First-principles data

DFT-r2SCAN run on In3Cr4Sc2C3 [C2/c, No. 15] finished: plasma frequency = 2.43 eV, rms Fermi velocity = 3.40 ×10⁵ m/s, resistivity times mean free path = 30.5 ×10⁻¹⁶ Ω m², lowest plasma frequency = 1.19 eV, highest plasma frequency = 2.94 eV, resistivity times mean free path along best axis = 21.3 ×10⁻¹⁶ Ω m²
DFT-r2SCAN run on Ga3Fe4Ti2 [P-3m1, No. 164] finished: plasma frequency = 2.29 eV, rms Fermi velocity = 2.30 ×10⁵ m/s, resistivity times mean free path = 23.6 ×10⁻¹⁶ Ω m², lowest plasma frequency = 2.15 eV, highest plasma frequency = 2.35 eV, resistivity times mean free path along best axis = 22.6 ×10⁻¹⁶ Ω m²
r2SCAN+rVV10 run on Ba2IrPdN [P4/mmm] finished: plasma frequency = 4.00 eV, rms Fermi velocity = 5.32 ×10⁵ m/s, resistivity times mean free path = 20.7 ×10⁻¹⁶ Ω m², lowest plasma frequency = 1.26 eV, highest plasma frequency = 6.69 eV, resistivity times mean free path along best axis = 7.82 ×10⁻¹⁶ Ω m²
DFT-r2SCAN run on Zn2Rh2Sr [I4/mmm, No. 139] finished: plasma frequency = 3.94 eV, rms Fermi velocity = 5.16 ×10⁵ m/s, resistivity times mean free path = 17.4 ×10⁻¹⁶ Ω m², lowest plasma frequency = 3.32 eV, highest plasma frequency = 4.95 eV, resistivity times mean free path along best axis = 10.5 ×10⁻¹⁶ Ω m²
DFT-r2SCAN run on Sc4Rh5Ga [P4/mmm] finished: plasma frequency = 2.61 eV, rms Fermi velocity = 4.20 ×10⁵ m/s, resistivity times mean free path = 33.9 ×10⁻¹⁶ Ω m², lowest plasma frequency = 2.21 eV, highest plasma frequency = 2.79 eV, resistivity times mean free path along best axis = 30.1 ×10⁻¹⁶ Ω m²
r2SCAN+rVV10 run on La5Sb2AsN [P4/mmm] finished: plasma frequency = 2.90 eV, rms Fermi velocity = 3.76 ×10⁵ m/s, resistivity times mean free path = 23.6 ×10⁻¹⁶ Ω m², lowest plasma frequency = 1.54 eV, highest plasma frequency = 3.38 eV, resistivity times mean free path along best axis = 17.9 ×10⁻¹⁶ Ω m²
DFT-r2SCAN run on Al8Fe4Zr [I4/mmm, No. 139] finished: plasma frequency = 3.65 eV, rms Fermi velocity = 4.26 ×10⁵ m/s, resistivity times mean free path = 17.6 ×10⁻¹⁶ Ω m², lowest plasma frequency = 3.15 eV, highest plasma frequency = 3.88 eV, resistivity times mean free path along best axis = 15.8 ×10⁻¹⁶ Ω m²
DFT-r2SCAN run on CuYLa [I4mm, No. 107] finished: plasma frequency = 3.07 eV, rms Fermi velocity = 3.02 ×10⁵ m/s, resistivity times mean free path = 17.9 ×10⁻¹⁶ Ω m², lowest plasma frequency = 2.20 eV, highest plasma frequency = 3.42 eV, resistivity times mean free path along best axis = 15.0 ×10⁻¹⁶ Ω m²
DFT-r2SCAN run on Cu3Ni2Sr [P6/mmm, No. 191] finished: plasma frequency = 4.37 eV, rms Fermi velocity = 5.01 ×10⁵ m/s, resistivity times mean free path = 13.7 ×10⁻¹⁶ Ω m², lowest plasma frequency = 4.36 eV, highest plasma frequency = 4.38 eV, resistivity times mean free path along best axis = 13.6 ×10⁻¹⁶ Ω m²
DFT-r2SCAN run on AgPd14Se [Amm2, No. 38] finished: plasma frequency = 2.82 eV, rms Fermi velocity = 2.01 ×10⁵ m/s, resistivity times mean free path = 14.6 ×10⁻¹⁶ Ω m², lowest plasma frequency = 2.26 eV, highest plasma frequency = 3.13 eV, resistivity times mean free path along best axis = 11.6 ×10⁻¹⁶ Ω m²
DFT-r2SCAN run on Pd4RhY [Cmmm, No. 65] finished: plasma frequency = 4.95 eV, rms Fermi velocity = 4.57 ×10⁵ m/s, resistivity times mean free path = 10.1 ×10⁻¹⁶ Ω m², lowest plasma frequency = 3.96 eV, highest plasma frequency = 5.64 eV, resistivity times mean free path along best axis = 7.45 ×10⁻¹⁶ Ω m²
DFT-r2SCAN run on AlAu2La8 [Imm2, No. 44] finished: plasma frequency = 1.82 eV, rms Fermi velocity = 2.07 ×10⁵ m/s, resistivity times mean free path = 33.1 ×10⁻¹⁶ Ω m², lowest plasma frequency = 1.74 eV, highest plasma frequency = 1.90 eV, resistivity times mean free path along best axis = 30.4 ×10⁻¹⁶ Ω m²
DFT-r2SCAN run on SnIrHf6 [R-3, No. 148] finished: plasma frequency = 2.54 eV, rms Fermi velocity = 2.98 ×10⁵ m/s, resistivity times mean free path = 24.2 ×10⁻¹⁶ Ω m², lowest plasma frequency = 2.25 eV, highest plasma frequency = 2.67 eV, resistivity times mean free path along best axis = 22.1 ×10⁻¹⁶ Ω m²
r2SCAN+rVV10 run on BiSn [Fmmm, No. 69] finished: plasma frequency = 7.22 eV, rms Fermi velocity = 11.4 ×10⁵ m/s, resistivity times mean free path = 11.4 ×10⁻¹⁶ Ω m², lowest plasma frequency = 6.29 eV, highest plasma frequency = 7.93 eV, resistivity times mean free path along best axis = 9.53 ×10⁻¹⁶ Ω m²
DFT-r2SCAN run on Zn2Cu3Ni3 [Pmmm, No. 47] finished: plasma frequency = 5.21 eV, rms Fermi velocity = 5.55 ×10⁵ m/s, resistivity times mean free path = 10.6 ×10⁻¹⁶ Ω m², lowest plasma frequency = 4.60 eV, highest plasma frequency = 5.60 eV, resistivity times mean free path along best axis = 9.61 ×10⁻¹⁶ Ω m²
DFT-r2SCAN run on Ta3WRu [Cmcm] finished: plasma frequency = 4.41 eV, rms Fermi velocity = 6.68 ×10⁵ m/s, resistivity times mean free path = 18.4 ×10⁻¹⁶ Ω m², lowest plasma frequency = 3.59 eV, highest plasma frequency = 4.88 eV, resistivity times mean free path along best axis = 15.7 ×10⁻¹⁶ Ω m²